DFT results

GFN1-xTB (tight binding) predicts that rhombohedral Bi3Se4 in R-3m has a unit cell volume (hexagonal axes, 21 atoms) of 542.3 Å³. DFT (r2SCAN) gives cubic Pb4Se3S in Pm-3m a unit-cell volume of 230.1 Å³ and a number of atoms in the cell of 8. DFT (r2SCAN) gives cubic ZrFeSb in F-43m a unit cell volume (12 atoms) of 235.3 Å³. DFT-PBEsol predicts that InTaO4 in Cmmm has a unit cell volume of 148.6 Å³ and a number of atoms in the cell of 12. PET-OMAD-S (machine-learned potential) predicts that orthorhombic TaNbN2 in Pmm2 has a unit cell volume of 42.62 Å³ and a number of atoms in the cell of 4. DFT (r2SCAN) gives orthorhombic NbMo in Cmmm a cell volume V of 66.66 Å³, a number of formula units Z of 2 and a volume per atom of 16.67 Å³. r2SCAN+rVV10 predicts that Li7Ag2As3 in P63cm has a cell volume V (Z = 2) of 392.6 Å³. DFT (r2SCAN) gives hexagonal KZrCl3 in P63/mmc a cell volume of 263.9 Å³ and a number of formula units Z of 2. r2SCAN+U gives triclinic Cu2Mg3O2(AsO4)2 in P-1 a conventional cell volume (Z = 1) of 206.9 Å³. WC predicts that ScCrC2 in P4/nmm has a volume of the unit cell of 81.93 Å³, a number of atoms in the cell of 8 and a volume per atom of 10.24 Å³. DFT (r2SCAN) gives rhombohedral Ti3VC4 in R-3m a unit cell volume (hexagonal axes) of 235.0 Å³, a number of atoms in the cell of 24 and a volume per atom of 9.790 Å³. DFT (r2SCAN) predicts that wurtzite GaSb has a volume of the unit cell of 115.3 Å³ and a number of formula units Z of 2. r2SCAN-L gives Mo5WH6 in P-62m a cell volume V (12 atoms) of 105.6 Å³. DFT-PBE gives monoclinic Hf2Ti2Si3Ge in Pm a cell volume V (8 atoms) of 131.4 Å³. HSE06+D3(BJ) predicts that W2SnS3Se3 in Cm has a unit cell volume (Z = 2) of 352.0 Å³. mBEEF predicts that tetragonal Mg4SSe2Te in P-4m2 has a unit cell volume of 215.1 Å³, a number of formula units Z of 1 and a volume per atom of 26.89 Å³. r2SCAN+rVV10 predicts that tetragonal Ba2S3 in I41md has a unit-cell volume of 569.4 Å³ and a number of atoms in the cell of 20. DFT (r2SCAN) gives hexagonal GdFeNi2 in P63/mmc a unit cell volume (Z = 6) of 359.5 Å³ and a volume per atom of 14.98 Å³. DFT-PBEsol gives orthorhombic SrSc2NbO6 in Pmc21 a volume of the unit cell (20 atoms) of 235.7 Å³. SCAN+rVV10 predicts that rhombohedral BaHfS3 in R-3c has a unit cell volume (hexagonal axes, 30 atoms) of 725.7 Å³. r2SCAN+U+rVV10 gives In2V2O7 in C2/m a volume of the conventional unit cell of 291.1 Å³, a number of atoms in the cell of 22 and a volume per atom of 13.23 Å³. r2SCAN+rVV10 gives tetragonal BaAu2Ge in I-42d a unit-cell volume (16 atoms) of 441.3 Å³. DFT-PBEsol gives hexagonal WMo3N4 in P-6m2 a unit cell volume of 78.82 Å³ and a number of atoms in the cell of 8. DFT (r2SCAN) predicts that palmierite-type Sr3(PO4)2 has a volume of the conventional unit cell (hexagonal axes) of 498.8 Å³ and a number of atoms in the cell of 39. DFT (r2SCAN) predicts that rhombohedral Sn2Ge in R3m has a volume of the unit cell (hexagonal axes) of 5006 Å³ and a number of formula units Z of 54. DFT (r2SCAN) gives hexagonal ZnTe in P63mc a cell volume (20 atoms) of 571.9 Å³ and a volume per atom of 28.60 Å³. r2SCAN+rVV10 gives cubic CuSc5Te8 in F-43m a volume of the unit cell of 1694 Å³, a number of formula units Z of 4 and a volume per atom of 30.25 Å³. DFT (r2SCAN) predicts that rhombohedral NbMn3Ni5 in R3 has a unit cell volume (hexagonal axes, Z = 3) of 333.2 Å³ and a volume per atom of 12.34 Å³. hybrid DFT (HSE06) predicts that ScMoV4 in F-43m has a volume of the conventional unit cell of 356.9 Å³, a number of atoms in the cell of 24 and a volume per atom of 14.87 Å³. hybrid DFT (HSE06) gives MgGaO(BO3) in Pnma a cell volume (Z = 4) of 262.9 Å³. DFT (r2SCAN) predicts that monoclinic Nb7Pd14PtAu5 in Cm has a volume of the conventional unit cell of 860.8 Å³ and a number of atoms in the cell of 54. DFT (r2SCAN) predicts that triclinic Ni3CoO6 in P-1 has a volume of the conventional unit cell of 176.6 Å³ and a number of formula units Z of 2.